DFT results

crystal	space group	functional	result
Mg2ZnAs2	Ibam	r2SCAN	average QTAIM charge of Mg 1.63 e; average QTAIM charge of Zn 0.34 e; average QTAIM charge of As -1.80 e
Sc2Pt	Pnma	r2SCAN	average QTAIM charge of Sc 1.50 e; average QTAIM charge of Pt -3.00 e
TiAsSe	Immm	r2SCAN	average QTAIM charge of Ti 1.56 e; average QTAIM charge of As -0.70 e; average QTAIM charge of Se -0.86 e
TlAgBeF4	P2_1/m	r2SCAN	average QTAIM charge of Tl 0.89 e; average QTAIM charge of Ag 0.76 e; average QTAIM charge of Be 1.78 e; average QTAIM charge of F -0.86 e
W3Rh2Ir3	Immm	r2SCAN	average QTAIM charge of W 1.00 e; average QTAIM charge of Rh -0.33 e; average QTAIM charge of Ir -0.78 e
Ru5Si3	Cm	r2SCAN	average QTAIM charge of Ru -0.45 e; average QTAIM charge of Si 0.74 e
CdSeO3	Pnma	r2SCAN	average QTAIM charge of Cd 1.39 e; average QTAIM charge of Se 2.06 e; average QTAIM charge of O -1.15 e
Li4MgBr6	Cc	r2SCAN+rVV10	average QTAIM charge of Li 0.90 e; average QTAIM charge of Mg 1.69 e; average QTAIM charge of Br -0.88 e
Y3Ru2Cu	P4/mmm	r2SCAN	average QTAIM charge of Y 1.50 e; average QTAIM charge of Ru -1.67 e; average QTAIM charge of Cu -1.16 e
BaMg3Al2	C2/m	r2SCAN	average QTAIM charge of Ba 1.17 e; average QTAIM charge of Mg 1.24 e; average QTAIM charge of Al -2.44 e
PuSnBr5	P2_1/m	r2SCAN+rVV10	average QTAIM charge of Pu 1.91 e; average QTAIM charge of Sn 1.20 e; average QTAIM charge of Br -0.62 e
Li2YNpTe4	P2/m	r2SCAN+rVV10	average QTAIM charge of Li 0.91 e; average QTAIM charge of Y 1.86 e; average QTAIM charge of Np 1.65 e; average QTAIM charge of Te -1.33 e
CsCuTe3	C2/c	r2SCAN+rVV10	average QTAIM charge of Cs 0.76 e; average QTAIM charge of Cu 0.19 e; average QTAIM charge of Te -0.32 e
Sr2RhAg2	C2/m	r2SCAN	average QTAIM charge of Sr 1.31 e; average QTAIM charge of Rh -1.08 e; average QTAIM charge of Ag -0.77 e
ScZrTiIn	P4/nmm	r2SCAN	average QTAIM charge of Sc 1.06 e; average QTAIM charge of Zr -0.05 e; average QTAIM charge of Ti 0.59 e; average QTAIM charge of In -1.60 e
BaLaCo4As4	P4/mmm	r2SCAN	average QTAIM charge of Ba 1.31 e; average QTAIM charge of La 1.53 e; average QTAIM charge of Co 0.07 e; average QTAIM charge of As -0.77 e